With r2SCAN+rVV10 with HSE06 band edges, we obtain for a Sr_{Ra} center in trigonal Ra₂Se₃Sr (P3̄m1) an unpaired electron count at charge +1 of 1 and an unpaired electron count at charge 0 of 0.00.

Calculations on La2AgIn3 (Pmm2) with DFT (r2SCAN) yield a formation energy from the elements of -0.60 eV atom⁻¹.

With DFT (r2SCAN), we obtain for tetragonal O₂Y₂Zn (I4/mmm) a smallest eigenvalue of the plasma frequency tensor of 1.62 eV, a second-highest principal plasma energy divided by the highest of 1, a solar absorptance α_s (flat surface) of 49 %, a daylight transmittance at a film thickness of 10 nm of 68 %, a quasi-static Q_LSPR (−ε_1/ε_2) at 633 nm of 0.37 and a power reflection coefficient at 633 nm of 45 %.

Calculations on NaAg2 (Fd-3m) with DFT (r2SCAN) yield a lightness (L*) of 92, a CIELAB a* (+ red, − green) of -2, a yellowness (b*) of 5 and a chroma in the CIE L*a*b* colour space of 6.

Calculations on trigonal Cu₂ErO₄Y (P3̄m1) with DFT (r2SCAN) (remark: 4f levels left out) yield an energy above hull (E_hull) of 24 meV per atom and a calculated density of 6.17 g/cm³.

Calculations on a sheet of Zr2Se3Te (C2/m) (1 layer) with HSE06+D3 yield a ⟨d_NN⟩ of 2.708 Å, a thickness t measured between outermost atomic centres of 3.797 Å, a unit-cell edge length a of 3.842 Å and a b lattice parameter of 13.25 Å.

Calculations on monoclinic Ba₂Fe₂LiN₃ (C2/c) with DFT (LDA) yield a magnetic moment of 0.00 μB/atom.

Calculations on monoclinic LaPS₄ (P2₁/m) with r2SCAN+rVV10 yield an elastic constant C46 of 2.7 GPa.

With r2SCAN shifted to the HSE06 gap, we obtain for Li2RuF6 (P42/mnm) a calculated E_onset − E_g of 0.89 eV, a lowest photon energy with direct absorption coefficient α_dir ≥ 10 μm⁻¹ of 6.05 eV, a direct absorption coefficient at 589 nm of 0.00 per μm and a maximum theoretical PV efficiency for a 0.5-micrometer-thick absorber (direct absorption only) of 0.3 %.

With DFT (r2SCAN), we obtain for SrHgPb (P63mc) a reflectance at 450 nm of 62 %, a reflectance at 550 nm of 67 %, a reflectance at 633 nm of 63 % and a reflectance at 650 nm of 62 %.

With r2SCAN+SOC, we obtain for n-type conduction in anticotunnite lithium oxide a (PF/τ)_max (300 K) of 3.7 ×10¹⁰ W/(m K² s), a (PF/τ)_max (600 K) of 10 ×10¹⁰ W/(m K² s) and a (PF/τ)_max (900 K) of 18 ×10¹⁰ W/(m K² s).

With r2SCAN+rVV10 with HSE06 band edges, we obtain for the Al(100) (Fm3̄m)/HfZrO₄(110) (P1̄) [baddeleyite (110)] interface, fit 4 (remark: this method failed a lab check: a barrier's change between two metals on one substrate) an n-type SBH of 1.10 eV and a p-type SBH of 4.27 eV.

Calculations on Ac2Pu2O7 (Fd-3m) with DFT (r2SCAN) yield an energy above hull (E_hull) of 0.0 meV per atom, an E_coh of 6.64 eV atom⁻¹, a calculated density of 9.58 g/cm³ and a formation energy per atom including spin-orbit coupling of -3.631 eV atom⁻¹.

With r2SCAN+U, we obtain for orthorhombic Ac₂CrMnO₆ (Cmmm) a Fermi-level density of states of 0.042 per eV per atom.

With r2SCAN+rVV10, we obtain for TlAgSbBr6 (P-31c) a modulus of the antimony nuclear quadrupole coupling e²Qq/h of 15.3 MHz, a highest ν_NQR(Sb) of 4.59 MHz, an electric field gradient (EFG) V_zz at bromine nuclei of 27.1 ×10²¹ V/m², an asymmetry parameter η of the Br EFG tensor of 0.96, a modulus of the bromine nuclear quadrupole coupling e²Qq/h of 203 MHz and a highest ν_NQR(Br) of 116 MHz.

With hybrid DFT (HSE06), we obtain for tetragonal Cs₂I₅In (I4mm) a calculated band gap of 2.35 eV.

Calculations on tetragonal LaNbOP (P4/nmm) with DFT (r2SCAN) yield an absorption cross section per unit volume of a small sphere in water from 400 to 700 nm of 13 μm²/μm³ and an absorption cross section per unit volume of a small sphere in water from 700 to 1350 nm of 5.9 μm²/μm³.

With DFT (r2SCAN), we obtain for monoclinic CuFeIO₆ (Pc) a volume of 10.8 Å3/atom.

With DFT (r2SCAN), we obtain for tetragonal Bi₂ClO₄Yb (P4/mmm) (at T = 300 K) a cubic force at classical thermal amplitudes (% of harmonic) of 15, a four-phonon percentage of the total scattering rate of heat-carrying phonons of 8 and a tunnelling contribution as a percentage of thermal conductivity of 3.

With HISS, we obtain for orthorhombic NiRuTaW (Pmmm) a volume of 14.1 Å3/atom.

Calculations on the NdSb(100) (Fm3̄m)/Ca₂SnO₄(101) (Pbam) interface with r2SCAN+rVV10 with HSE06 band edges (remark: this method failed a lab check: a barrier's change between two metals on one substrate; 4f levels left out) yield an n-type SBH of 0.820 eV and a p-type SBH of 3.65 eV.

With DFT (r2SCAN), we obtain for Mn2Co3Ge (R-3m) a maximum on-site magnetic moment of 3.85 μ_B, a Fermi-level spin polarization magnitude of 52 % and an energy advantage of parallel spin alignment over the best alternative arrangement of 5 meV per magnetic atom.

With MACE-MPA-0 (machine-learned potential), we obtain for tetragonal Nb₅Ni₂ (I4/mmm) an incompressibility of 179 GPa.

Calculations on Ba2Al3Si (Pmm2) with DFT (r2SCAN) yield an average interband ε₂ between 800 and 2500 nm of 10.

Calculations on hexagonal Al₃Hf₂MnTi (P6mm) (uniaxial ε_[112̄0] = +2%, ε_⊥ = 0) with DFT (r2SCAN) (remark: doubtful) yield a lowest zone-center optical phonon frequency (negative if imaginary) of 104.6 cm^-1.

Calculations on rhombohedral C₃MoTaW (R3) with DFT-PBEsol yield a c33 of 875.1 GPa, a c44 of 225.9 GPa, a polarization-averaged intraband plasma energy of 4.606 eV, an intraband plasma frequency ω_p (E ∥ ab) of 4.701 eV, a free-carrier plasma energy in the c direction of 4.409 eV and a ρ_0λ averaged over transport directions of 10.80 10⁻¹⁶ Ω m².

Calculations on a nanosheet of monoclinic Ge₂I₆Mg (C2/m) (layer count 2) with rSCAN yield a surface ionisation energy of 5.99 eV.

Calculations on R-manganese dioxide with r2SCAN+U yield a shear modulus G of 83 GPa and a tensile modulus of 211 GPa.

With PET-OMat-S (machine-learned potential), we obtain for orthorhombic Al₅Co (Pmmm) (remark: without LO-TO splitting) a highest-frequency Γ mode without LO–TO splitting of 406 cm^-1.

Calculations on monoclinic Br₄HgSnTl₂ (C2/m) with r2SCAN+rVV10 yield a volume of 32.1 Å3/atom.

Calculations on TiFeSn (Pnma) with DFT (r2SCAN) yield a magnetic moment of 0.00 μB/atom.

Calculations on FeNi(101) (P4/mmm) grown on GeSb₂Te₄(0001) (R3̄m) with r2SCAN+rVV10 yield a minimum interfacial distance of 2.58 Å.